DFT-LDA predicts that Al3 As2 B1 N1 P1 [Cm] (remark: doubtful: it includes the strain energy of another functional's geometry) has a mixing enthalpy with respect to Cm Al₃BNP₃ and Cm Al₃BNAs₃ of -20.59 meV per atom.